* zincblende gallium(III) nitride (F-43m): PBEsol, with HSE06's band energies acoustic phonons' share of the holes' resistance, to the nearest 5% 45 %, momentum relaxation time of holes 55 fs, hole mobility from full matrix elements, along the best axis 98 cm²/(V s), size of the Seebeck coefficient with 10¹⁸ holes per cm³, by that model 580 μV/K, holes' density-of-states mass on HSE06's bands 2.44 mₑ, weighted hole mobility, the mobility times the density-of-states mass to the power 3/2 370 cm²/(V s)
* realgar (As4S4) (P21/c): PBEsol, with HSE06's band energies acoustic phonons' share of the holes' resistance, to the nearest 5% 5 %, momentum relaxation time of holes 16 fs, hole mobility from full matrix elements, along the best axis 27 cm²/(V s), size of the Seebeck coefficient with 10¹⁸ holes per cm³, by that model 530 μV/K, holes' density-of-states mass on HSE06's bands 1.83 mₑ, weighted hole mobility, the mobility times the density-of-states mass to the power 3/2 54 cm²/(V s)